First-principles data

tetragonal Ge₂Pt₅Rh (No. 97) was studied in DFT (r2SCAN), where its total magnetic moment per formula unit equals 0.00 μB.

Within DFT (PBEsol), rhombohedral FeKO₆Pb₂ (No. 146) (remark: not the ground state) is found to have a total spin moment per formula unit of 2.73 μB.